Hf2 Si1 (I4/mcm) by Eliashberg theory (on r²SCAN's linear response, with PBEsol's spin-orbit correction) -> Sommerfeld constant from r2SCAN with any spin-orbit coupling correction included 3.64 mJ/(mol K²), anisotropic Eliashberg Tc (r2SCAN, with any spin-orbit correction) 0.0 K, λ 0.25, isotropic Eliashberg Tc 0.0 K, electron–phonon coupling constant times mean square phonon energy (r2SCAN, including any spin–orbit correction) 105 meV², Allen-Dynes logarithmic average frequency ωln (r2SCAN, any SOC correction included) 16.7 meV
Na1 P1 Zn1 (P4/nmm), Zn-on-P antisite, at the defect's most favorable μ limit by r²SCAN with HSE06 band edges -> formation energy in the -3 charge state with the Fermi level at the valence band maximum 6.02 eV
La2Ni2Sn (C2/c) by r2SCAN -> reflectivity at 450 nm 53 %, reflectivity at 550 nm 54 %, reflectivity at 633 nm 53 %, reflectivity at 650 nm 54 %
LaSi5 (C2/m) by r2SCAN -> crystallographic density Dx 3.69 g cm⁻³, energy above the convex hull of competing phases 187 meV per atom, crystal binding energy relative to isolated atoms 4.71 eV/atom, N(EF) 0.10 per eV per atom